[DFT (r2SCAN)] KCe2CuS4 in Cmcm: cell volume V = 807.7 Å³, number of atoms in the cell = 32
[r²SCAN+U] lammerite (Cu3(AsO4)2) in P21/c: unit cell volume = 289.4 Å³, number of formula units Z = 2, volume per atom = 11.13 Å³